{"compound": "orthorhombic Sr2BiSe4", "space_group": "Pbam", "method": "r2SCAN+rVV10", "free-carrier plasma energy without interband screening [eV]": 2.02, "minimum Drude plasma frequency over polarization directions [eV]": 1.51, "first (lowest) plasmon energy [eV]": 15.04, "fraction of incident sunlight absorbed by an opaque specimen [%]": 73, "visible light transmittance of a 10 nm film [%]": 77, "width of the hyperbolic region [eV]": 0.00}
{"compound": "Ru2AlGe", "space_group": "P4/mmm", "method": "r2SCAN", "free-carrier plasma energy without interband screening [eV]": 6.64, "minimum Drude plasma frequency over polarization directions [eV]": 6.34, "first (lowest) plasmon energy [eV]": 1.66, "energy width of the transparent range above the plasmon [eV]": 0.00, "fraction of incident sunlight absorbed by an opaque specimen [%]": 44, "visible light transmittance of a 10 nm film [%]": 41}
{"compound": "orthorhombic CaIrGa", "space_group": "Imma", "method": "r2SCAN", "free-carrier plasma energy without interband screening [eV]": 5.10, "minimum Drude plasma frequency over polarization directions [eV]": 3.73, "first (lowest) plasmon energy [eV]": 14.20, "−ε′/ε″ (633 nm)": 0.34, "fraction of incident sunlight absorbed by an opaque specimen [%]": 37, "visible light transmittance of a 10 nm film [%]": 33}
{"compound": "Y3GeS2", "space_group": "Immm", "method": "r2SCAN", "free-carrier plasma energy without interband screening [eV]": 4.14, "minimum Drude plasma frequency over polarization directions [eV]": 3.94, "first (lowest) plasmon energy [eV]": 16.90, "fraction of incident sunlight absorbed by an opaque specimen [%]": 60, "visible light transmittance of a 10 nm film [%]": 49, "width of the hyperbolic region [eV]": 0.00}